Computed values

Calculations on La6ZnGa in I4/mmm with DFT-r2SCAN yield a formation energy per atom of -0.27 eV/atom.

Calculations on TaPtGa in F-43m with PET-OMAD-S (machine-learned potential) yield a formation energy per atom of -0.57 eV/atom.

Calculations on Mg2InHf3Ir6 in Immm with DFT-r2SCAN yield a formation energy per atom of -0.84 eV/atom.

With r2SCAN+rVV10, we obtain for ZrSn2Se6 in I4/mmm a formation energy per atom of -0.56 eV/atom.

As measured, HgSe (F-43m) has a formation enthalpy of -58.6 kJ/mol, or -0.304 eV/atom (sphalerite). With MS2, we obtain for zincblende HgSe in F-43m a formation energy per atom of -0.18 eV/atom.

Calculations on Th3PuN6 in P-1 with DFT-r2SCAN yield a formation energy per atom of -1.61 eV/atom.

Calculations on Sr2AlNbO6 in Fm-3m with OFR2 yield a formation energy per atom of -3.13 eV/atom.

Calculations on Tl3SeO3F3 in R3m with DFT-r2SCAN yield a formation energy per atom of -1.30 eV/atom.

Calculations on ZrPt6Si4 in P-6m2 with AM05 yield a formation energy per atom of -0.84 eV/atom.

Calculations on a random alloy of Sn0.619Hf0.381O2 in P42/mnm with DFT-r2SCAN yield a formation energy per atom of -2.58 eV/atom.

With r2SCAN+U+rVV10, we obtain for AuTiF6 in P-1 a formation energy per atom of -2.57 eV/atom.

Calculations on Cs2Re2S5 in R-3c with rev-vdW-DF2 yield a formation energy per atom of -0.86 eV/atom.

Calculations on VO(OH)2 in C2/c with r2SCAN+U+rVV10 yield a formation energy per atom of -1.78 eV/atom.

With DFT-HSE06, we obtain for Ta2P in I4/mcm a formation energy per atom of -0.75 eV/atom.

With HSEsol, we obtain for BaMg8Hg16Cd7S32 in I-42m a formation energy per atom of -0.74 eV/atom.

With r2SCAN+SOC, we obtain for ordered HfAs0.5P0.5 in R3m (remark: doubtful: it includes the strain energy of another functional's geometry) a formation energy per atom of -1.30 eV/atom.

With PET-MAD-S 1.6 (machine-learned potential), we obtain for CsRbBr2Cl4 in R-3m a formation energy per atom of -1.30 eV/atom.

Calculations on Zr2NiAl3 in P63/mmc with DFT-r2SCAN yield a formation energy per atom of -0.63 eV/atom.

Calculations on LiCaCl3 in R3c with MS0 yield a formation energy per atom of -2.33 eV/atom.

With DFT (LDA), we obtain for Cr2Pt3 in I4/mmm (remark: doubtful) a formation energy per atom of -0.20 eV/atom.

Calculations on HfSi4C4Sn in Cm with DFT-r2SCAN (remark: doubtful: it includes the strain energy of another functional's geometry) yield a formation energy per atom of 0.13 eV/atom.

Calculations on Zn2SnTe4 in Pmn21 with r2SCAN+rVV10 yield a formation energy per atom of -0.35 eV/atom.

With DFT-r2SCAN, we obtain for LaCuAgZn3 in P-6m2 a formation energy per atom of -0.29 eV/atom.

With r2SCAN+rVV10, we obtain for KRhH2F8 in P-1 a formation energy per atom of -1.92 eV/atom.

Calculations on NaSn6Ge24MoTe32 in Cm with r2SCAN+rVV10 yield a formation energy per atom of -0.08 eV/atom.

Calculations on BeCo2Si in P4/mmm with vdW-DF2 yield a formation energy per atom of -0.29 eV/atom.

As measured, BaAl2Si2O8 (phase not stated) has a formation enthalpy of -4222.1 kJ/mol (298 K). Calculations on BaAl2Si2O8 in P-3 with DFT-r2SCAN yield a formation energy per atom of -3.27 eV/atom.

Calculations on luzonite-type In3GaAs4 in P-43m with r2SCAN+rVV10 yield a formation energy per atom of -0.37 eV/atom.

Calculations on TlPO3 in P2_1/c with DFT-r2SCAN yield a formation energy per atom of -1.99 eV/atom.

With DFT-PBEsol, we obtain for TiCrIr6 in P4/mmm a formation energy per atom of -0.46 eV/atom.

With DFT-r2SCAN, we obtain for CeHSe in I41md a formation energy per atom of -1.65 eV/atom.

Calculations on Mg8ZnBe7Te16 in I-4 with HSEsol yield a formation energy per atom of -0.73 eV/atom.